Within r²SCAN, FeAgCu$_{2}$ (No. 119) (remark: another spin order may be lower) is found to have a total spin moment of 3.23 μB/formula unit.
BiFeO$_{3}$ (No. 6) was studied in AM05 (remark: not the ground state), where its total spin moment equals 4.84 μB/formula unit.